At the r2SCAN level, CaNi2Al (space group No. 194) shows a bulk resistivity times mean free path along the axis where the product is largest of 24.8 ×10⁻¹⁶ Ω m². At the r2SCAN level, Y3Rh9Si2Sb3 (space group P-62m) shows a bulk resistivity times mean free path along the axis where the product is largest of 62.9 ×10⁻¹⁶ Ω m².